DFT results

We ran a learned potential, on slabs that it relaxed and DFT didn't on Ca1 Cs2 F4 [I4/mmm, No. 139] and found that its mean surface energy of the equilibrium shape, from slabs that a learned potential relaxed and DFT didn't is 0.31 J/m², its share of the equilibrium shape on its main form of face, from slabs that a learned potential relaxed and DFT didn't is 51 %, its flatness of the equilibrium shape, from slabs that a learned potential relaxed and DFT didn't is 1.86, its elongation of the equilibrium shape, from slabs that a learned potential relaxed and DFT didn't is 1 and its sphericity of the equilibrium shape, from slabs that a learned potential relaxed and DFT didn't is 0.80.
We ran a learned potential, on slabs that it relaxed and DFT didn't on Ba1 Ga6 La3 [Amm2, No. 38] and found that its mean surface energy of the equilibrium shape, from slabs that a learned potential relaxed and DFT didn't is 0.72 J/m², its share of the equilibrium shape on its main form of face, from slabs that a learned potential relaxed and DFT didn't is 51 %, its flatness of the equilibrium shape, from slabs that a learned potential relaxed and DFT didn't is 2.33, its elongation of the equilibrium shape, from slabs that a learned potential relaxed and DFT didn't is 1 and its sphericity of the equilibrium shape, from slabs that a learned potential relaxed and DFT didn't is 0.81.